Compound	Symmetry	System	Functional	Remark	Result
SrSc₂O₄	No. 62	element: Sr	harmonic phonons in HSE06 (as a correction to r²SCAN's)	-	ratio of the lowest phonon gap's upper edge to its lower (1 if there is no gap) by HSE06 1; zero-point energy by HSE06 62.2 meV per atom; vibrational entropy at 298 K by HSE06 130.2 J/(mol K); harmonic heat capacity at 298 K by HSE06 138.6 J/(mol K); mean frequency of Sr's vibrations by HSE06 157 cm⁻¹; mean force constant of Sr by HSE06 149 N/m
hexagonal K₃Sb	-	-	PET-OMAD-S (machine-learned potential)	-	lowest optical phonon at the zone centre (negative if imaginary) 35.28 cm⁻¹; mean linear thermal expansion coefficient at 300 K 42.87 10⁻⁶/K; thermal expansion coefficient across the c axis at 300 K 36.46 10⁻⁶/K; thermal expansion coefficient along the c axis at 300 K 55.69 10⁻⁶/K; mean Grüneisen parameter at 300 K 1.607; heat capacity at constant pressure at 300 K 104.40 J/(mol K)
NbTe₂	No. 194	2D form, 3 layers	PBEsol+DMFT	-	electronic heat capacity coefficient γ 5.634 mJ/(mol K²)
K₃MoSe₄	No. 217	-	PBEsol+DMFT	-	electronic heat capacity coefficient γ 25.056 mJ/(mol K²)
MnTiF₆·6H₂O	No. 148	-	r²SCAN+U+rVV10	-	isochoric heat capacity (50 K) 88 J/(mol K); isochoric heat capacity (100 K) 179 J/(mol K); isochoric heat capacity (200 K) 309 J/(mol K); isochoric heat capacity (298 K) 387 J/(mol K); isochoric heat capacity (600 K) 481 J/(mol K); isochoric heat capacity (1000 K) 533 J/(mol K)
LaScP	No. 129	-	r²SCAN	-	energy above hull 41 meV/atom; cohesive energy 4.96 eV/atom; states at Fermi level 0.40 per eV per atom; unenhanced Sommerfeld coefficient 2.85 mJ/(mol K²); density 5.01 g/cm³
La8Bi5Sb	I-4	-	r²SCAN+rVV10	-	energy above hull 17 meV/atom; cohesive energy 4.69 eV/atom; states at Fermi level 0.82 per eV per atom; unenhanced Sommerfeld coefficient 27.2 mJ/(mol K²); density 7.96 g/cm³; formation energy with spin-orbit coupling -1.147 eV/atom
Y₃RuGe₂	No. 62	-	r²SCAN	-	energy above hull 46 meV/atom; cohesive energy 5.21 eV/atom; states at Fermi level 0.58 per eV per atom; unenhanced Sommerfeld coefficient 8.22 mJ/(mol K²); density 6.17 g/cm³
V₂InC	No. 166	-	r²SCAN	-	energy above hull 38 meV/atom; cohesive energy 5.24 eV/atom; states at Fermi level 0.55 per eV per atom; unenhanced Sommerfeld coefficient 5.20 mJ/(mol K²); density 7.08 g/cm³
SrRhAl₄Si₂	No. 123	-	GGA-PBEsol	-	lowest optical phonon at the zone centre (negative if imaginary) 98.72 cm⁻¹; mean linear thermal expansion coefficient at 300 K 10.68 10⁻⁶/K; mean Grüneisen parameter at 300 K 1.476; heat capacity at constant pressure at 300 K 181.92 J/(mol K); entropy at 298.15 K 207.68 J/(mol K)
amorphous Fe–P alloy (78 at.% Fe and 22 at.% P)	-	-	r²SCAN	a learned potential made the glass	vibrational entropy at 300 K 3.38 k_B per atom; zero-point energy 40.4 meV/atom
AgInGeTe₄	No. 82	-	r²SCAN+rVV10	-	vibrational entropy (50 K) 65.1 J/(mol K); vibrational entropy (100 K) 144.2 J/(mol K); vibrational entropy (200 K) 249.9 J/(mol K); vibrational entropy (298 K) 316.4 J/(mol K); vibrational entropy (600 K) 436.1 J/(mol K); vibrational entropy (1000 K) 525.0 J/(mol K)
Y₄PdZn	No. 216	-	r²SCAN	-	energy above hull 24 meV/atom; cohesive energy 4.10 eV/atom; states at Fermi level 0.83 per eV per atom; unenhanced Sommerfeld coefficient 11.76 mJ/(mol K²); density 5.65 g/cm³
Sr₃Rh₄As₄	No. 47	-	r²SCAN	-	energy above hull 56 meV/atom; cohesive energy 4.40 eV/atom; states at Fermi level 0.45 per eV per atom; unenhanced Sommerfeld coefficient 11.8 mJ/(mol K²); density 7.09 g/cm³
Sr₂AuAl₇	No. 99	-	r²SCAN	-	energy above hull 0.0 meV/atom; cohesive energy 3.62 eV/atom; states at Fermi level 0.26 per eV per atom; unenhanced Sommerfeld coefficient 6.1 mJ/(mol K²); density 4.30 g/cm³; formation energy with spin-orbit coupling -0.418 eV/atom
a-Ge–Sb–Se (18 at.% Ge, 20 at.% Sb and 62 at.% Se)	-	-	r²SCAN+rVV10	a learned potential made the glass	vibrational entropy at 300 K 5.09 k_B per atom; zero-point energy 25.3 meV/atom
ThNiSi₃	No. 65	-	r²SCAN	-	energy above hull 36 meV/atom; cohesive energy 5.57 eV/atom; states at Fermi level 0.29 per eV per atom; unenhanced Sommerfeld coefficient 3.40 mJ/(mol K²); density 7.17 g/cm³; formation energy with spin-orbit coupling -0.656 eV/atom
Y₄RhGa₃	No. 25	-	r²SCAN	-	energy above hull 39 meV/atom; cohesive energy 4.56 eV/atom; states at Fermi level 0.87 per eV per atom; unenhanced Sommerfeld coefficient 16.32 mJ/(mol K²); density 5.97 g/cm³
Ti₅C₂N₃	No. 71	+3% biaxial strain in the (001) plane	PBEsol+DMFT	-	electronic heat capacity coefficient γ 10.03 mJ/(mol K²)
CaRhAsF (101)	No. 129	10.8 Å film	PBEsol+DMFT	-	electronic heat capacity coefficient γ 1.936 mJ/(mol K²)
Ca₂FeReO₆	No. 14	-	r²SCAN	-	energy above hull 0.0 meV/atom; cohesive energy 5.77 eV/atom; states at Fermi level 0.34 per eV per atom; unenhanced Sommerfeld coefficient 8.1 mJ/(mol K²); density 6.09 g/cm³; formation energy with spin-orbit coupling -2.419 eV/atom
Hf₃Ru₃SiP₂	No. 189	-	r²SCAN	-	energy above hull 0.0 meV/atom; cohesive energy 6.63 eV/atom; states at Fermi level 0.45 per eV per atom; unenhanced Sommerfeld coefficient 9.45 mJ/(mol K²); density 11.37 g/cm³; formation energy with spin-orbit coupling -1.142 eV/atom
FeSb₂O₆	No. 136	-	r²SCAN	-	energy above hull 16 meV/atom; cohesive energy 4.53 eV/atom; states at Fermi level 0.18 per eV per atom; unenhanced Sommerfeld coefficient 3.78 mJ/(mol K²); density 6.36 g/cm³; formation energy with spin-orbit coupling -1.545 eV/atom
Ba₃CuTe₂O₉	No. 164	-	r²SCAN	-	energy above hull 52 meV/atom; cohesive energy 4.66 eV/atom; states at Fermi level 0.08 per eV per atom; unenhanced Sommerfeld coefficient 3.0 mJ/(mol K²); density 6.78 g/cm³; formation energy with spin-orbit coupling -1.974 eV/atom